Calculated properties

[HSE06] AlLaLi₂O₄ [P3₁21]: cell volume V (48 atoms) = 548.6 Å³
[r²SCAN0] hP12-tungsten diboride [P6₃/mmc]: cell volume V (12 atoms) = 108.0 Å³
[HSE06] Hf2Ti2C [P-3m1]: cell volume V = 85.37 Å³, number of formula units Z = 1, volume per atom = 17.07 Å³
[r2SCAN] Ca₂SrAsN [Pnma]: cell volume V (Z = 4) = 460.6 Å³, volume per atom = 23.03 Å³
[r2SCAN] K3TbF6 [P21/c]: cell volume V = 372.2 Å³, number of formula units Z = 2
[r2SCAN] Zn2P2O7 [P21/c]: cell volume V = 237.6 Å³, number of formula units Z = 2
[N12] MgZnGe4O10 [C2]: cell volume V = 355.9 Å³, number of formula units Z = 2
[HSE06] WRuCo₄Si₄ [Cmmm]: cell volume V = 239.1 Å³, number of formula units Z = 2
[SevenNet-0+D3(BJ) (machine-learned potential)] ordered RbSr₀.₅Ca₀.₅As₀.₅P₀.₅ [Pm]: cell volume V (12 atoms) = 414.6 Å³
[PBEsol] brownmillerite-type In₂Sr₂O₅: cell volume V = 555.2 Å³, number of formula units Z = 4
[r²SCAN+U] Co16SiO3(CO3)15 [R32]: cell volume V (hexagonal axes, 240 atoms) = 2273 Å³
[PBEsol] GdKSe₂ [R-3m]: cell volume V (hexagonal axes) = 344.8 Å³, number of formula units Z = 3